DFT results

With DFT-r2SCAN, we obtain for FeSbS [Pmn21, no. 31] (remark: doubtful) a unit-cell volume of 102.3 Å³ and a number of atoms in the cell of 6.

Calculations on MgPb3 [Pm-3m, no. 221] with DFT-PBEsol yield a unit-cell volume (Z = 1) of 111.7 Å³.

With DFT-PBEsol, we obtain for In4AlSb5 [R3m, no. 160] a unit-cell volume (hexagonal axes) of 1006 Å³, a number of formula units Z of 3 and a volume per atom of 33.54 Å³.

With DFT-r2SCAN, we obtain for GaBP2 [P3m1] a unit-cell volume of 126.4 Å³ and a number of atoms in the cell of 8.

Calculations on Ag3AsSSe3 [Cm] with PET-OMat-S (machine-learned potential) yield a unit-cell volume of 412.9 Å³ and a number of atoms in the cell of 16.

With DFT-r2SCAN, we obtain for SrAg5In [I-4m2, no. 119] a unit-cell volume of 293.7 Å³ and a number of atoms in the cell of 14.

Calculations on tetragonal CsN3 [I4/mcm, no. 140] with DFT-r2SCAN yield a unit-cell volume (16 atoms) of 349.2 Å³.

With DFT-r2SCAN, we obtain for NpCoGa7 [P4mm, no. 99] a unit-cell volume of 162.6 Å³, a number of atoms in the cell of 9 and a volume per atom of 18.07 Å³.

Calculations on Nb2S5 [I4/mmm, no. 139] with DFT (LDA) yield a unit-cell volume (Z = 2) of 464.2 Å³.

Calculations on Pb2SSe [R-3m, no. 166] with DFT-r2SCAN yield a unit-cell volume (hexagonal axes, 24 atoms) of 672.7 Å³ and a volume per atom of 28.03 Å³.

With DFT-r2SCAN, we obtain for Tl2Ag2GeTe4 [Fmm2] a unit-cell volume of 1106 Å³, a number of atoms in the cell of 36 and a volume per atom of 30.73 Å³.

With DFT-PBEsol, we obtain for Ta [Im-3m] a unit-cell volume (2 atoms) of 35.34 Å³ and a volume per atom of 17.67 Å³.